Simulation summary

TlPbLaCl6 [P-6]
functional: r2SCAN+rVV10
total spin moment: 0.00 μB/formula unit

Bi3Mn2Sb3O14 [R-3m]
functional: r2SCAN+U
total spin moment: 0.00 μB/formula unit

lithium magnesium bromide (Li2MgBr4) [I4/mmm]
functional: r2SCAN+rVV10
total spin moment: 0.00 μB/formula unit

magnesium cadmium sulfide (MgCd3S4) [P-43m]
functional: r2SCAN
total spin moment: 0.00 μB/formula unit

RuPO4 [Cmcm]
functional: r2SCAN
total spin moment: 0.00 μB/formula unit

Rh2Pd3Bi4 [Pmmn]
functional: r2SCAN+rVV10
total spin moment: 0.00 μB/formula unit

palladium cobalt platinum germanide (PdCo2PtGe2) [Amm2]
functional: optB86b-vdW
total spin moment: 0.00 μB/formula unit

BaB2C5 [Pm]
functional: r2SCAN
total spin moment: 0.00 μB/formula unit

intermetallic ThMnNi4 [F-43m]
functional: r2SCAN
total spin moment: 5.12 μB/formula unit

silver osmium vanadium fluoride (Ag8OsV7F48) [R-3]
functional: r2SCAN
remark: the magnetic order is undecided
total spin moment: 3.00 μB/formula unit

manganese diselenide [Pa-3]
functional: LDA
remark: other calculations of this phase find no net moment
total spin moment: 1.02 μB/formula unit

NbSiSe4I4 [P-1]
functional: r2SCAN+rVV10
total spin moment: 0.00 μB/formula unit

MgMnTeO6 [P42nm]
functional: HSE06
total spin moment: 3.00 μB/formula unit

barium zirconium oxide (Ba3ZrO5) [P4/ncc]
functional: r2SCAN
total spin moment: 0.00 μB/formula unit

barium monoferrite (BaFe2S4) [I4/m]
functional: PBE
total spin moment: 0.00 μB/formula unit

intermetallic NbCo4Al3 [I4/mmm]
functional: r2SCAN+SOC
remark: another spin order may be lower
total spin moment: 2.23 μB/formula unit